Calculated properties

formula & space group & theory & elastic constant (C24) [GPa] & elastic constant (C25) [GPa] & elastic constant (C26) [GPa] & elastic constant (C34) [GPa] & elastic constant (C35) [GPa] & elastic constant (C36) [GPa] \\
\hline
C$_{26}$H$_{30}$Co$_2$N$_{16}$O$_6$ & P$\bar{1}$ & r²SCAN+rVV10 & -10.6 & -0.3 & 3.1 & -3.3 & -1.4 & -0.3 \\